DFT results

When NiPtAl$_6$ [P$\bar{6}$m2] is calculated with EAM (force field), the volume of the unit cell is 134.9 Å³, the number of formula units Z is 1 and the volume per atom is 16.86 Å³.

When Ta4NbMo2 [Cmmm] is calculated with PET-MAD-S 1.6 (machine-learned potential), the volume of the unit cell (14 atoms) is 246.7 Å³ and the volume per atom is 17.62 Å³.

When Cs2IrF6 [Fm-3m] is calculated with GGA-PBEsol, the volume of the unit cell (36 atoms) is 723.5 Å³.

When HfWO5 [Cc] is calculated with SevenNet-l3i5 (machine-learned potential), the conventional cell volume is 356.7 Å³, the number of atoms in the cell is 28 and the volume per atom is 12.74 Å³.

When silver metaborate [C2/c] is calculated with GGA-PBEsol, the unit cell volume is 193.2 Å³ and the number of atoms in the cell is 16.

When Hg$_3$InGa$_2$Te$_3$I$_3$ [P31m] is calculated with MACE-MPA-0+D3(BJ) (machine-learned potential), the volume of the unit cell is 405.5 Å³ and the number of formula units Z is 1.

When Cd$_2$C$_3$ [C2/m] is calculated with r²SCAN, the unit cell volume is 151.2 Å³ and the number of atoms in the cell is 10.

We ran r²SCAN+D3(BJ)-ATM on Sc$_2$PdAg [P4/mmm] and found that its volume of the conventional unit cell (Z = 1) is 74.69 Å³.

We ran r²SCAN+SOC on Y3C [R-3c] and found that its cell volume (hexagonal axes, Z = 6) is 603.5 Å³.

We ran GGA-PBEsol on WPN$_3$ [Amm2] and found that its volume of the conventional unit cell (10 atoms) is 133.2 Å³ and its volume per atom is 13.32 Å³.

We ran PET-OMAD-S (machine-learned potential) on B$_5$PAs$_2$Sb$_2$ [Imm2] and found that its unit cell volume (20 atoms) is 294.8 Å³.

When NiAl$_3$Si$_2$O$_{10}$ [P$\bar{1}$] is calculated with r²SCAN, the cell volume is 296.3 Å³ and the number of atoms in the cell is 32.

We ran GGA-PBEsol on Ni$_5$Al$_3$ [P3m1] and found that its cell volume V (8 atoms) is 95.33 Å³.

We ran SevenNet-l3i5 (machine-learned potential) on β-TaNO [P2$_1$/c] and found that its unit cell volume is 130.9 Å³, its number of atoms in the cell is 12 and its volume per atom is 10.91 Å³.

We ran HSE06 on TlIn$_4$I$_5$ [Immm] and found that its volume of the conventional unit cell (20 atoms) is 875.3 Å³.

When YSn$_2$S$_3$Cl [Cm] is calculated with r²SCAN+rVV10, the unit cell volume is 367.5 Å³ and the number of atoms in the cell is 14.

We ran r²SCAN on LiNb$_4$S$_8$ [R3m] and found that its cell volume V (hexagonal axes, 39 atoms) is 757.0 Å³.

When Sc$_2$WOs$_3$ [P6$_3$/mmc] is calculated with LDA, the unit cell volume is 196.3 Å³, the number of atoms in the cell is 12 and the volume per atom is 16.36 Å³.

We ran r²SCAN on ZrTi$_5$Ru$_4$ [P4/mmm] and found that its unit cell volume is 154.5 Å³ and its number of formula units Z is 1.

We ran MACE-MPA-0 (machine-learned potential) on Pb$_2$HfTiO$_6$ [I4/m] and found that its unit-cell volume is 267.1 Å³ and its number of formula units Z is 2.

When YZr$_2$Ga [Cmcm] is calculated with r²SCAN, the cell volume V (16 atoms) is 378.9 Å³.

When K$_4$CdP$_2$ [R$\bar{3}$m] is calculated with r²SCAN, the cell volume (hexagonal axes) is 757.8 Å³, the number of formula units Z is 3 and the volume per atom is 36.09 Å³.

We ran SevenNet-0 (machine-learned potential) on LaAuZn$_2$Ga [F222] and found that its unit-cell volume (Z = 4) is 407.3 Å³ and its volume per atom is 20.36 Å³.

We ran B3LYP on Ba$_7$LuTa$_{16}$O$_{48}$ [Cm] and found that its volume of the conventional unit cell is 2261 Å³, its number of atoms in the cell is 144 and its volume per atom is 15.70 Å³.

We ran r²SCAN+rVV10 on RbCd$_2$Cl$_5$ [Cmcm] and found that its conventional cell volume (32 atoms) is 834.2 Å³.

We ran r²SCAN+rVV10 on Hg2InSb5 [Cm] and found that its cell volume V is 460.0 Å³, its number of formula units Z is 2 and its volume per atom is 28.75 Å³.

We ran r²SCAN on In [R-3m] and found that its unit cell volume (hexagonal axes, 9 atoms) is 237.0 Å³.

When BeCd3Te3Se [R3m] is calculated with GGA-PBEsol, the cell volume V (hexagonal axes) is 702.2 Å³, the number of atoms in the cell is 24 and the volume per atom is 29.26 Å³.

When CaPdRhGe$_2$ [I$\bar{4}$m2] is calculated with LAK, the cell volume is 189.8 Å³, the number of atoms in the cell is 10 and the volume per atom is 18.98 Å³.

We ran r²SCAN+rVV10 on B$_2$PS [P$\bar{3}$m1] and found that its unit cell volume (16 atoms) is 203.5 Å³.

We ran PBE0 on Ca3SnF2 [Cmcm] and found that its unit cell volume is 553.4 Å³ and its number of atoms in the cell is 24.

When Pb$_5$S$_4$Se [R$\bar{3}$m] is calculated with MACE-MPA-0 (machine-learned potential), the unit-cell volume (hexagonal axes) is 835.3 Å³ and the number of formula units Z is 3.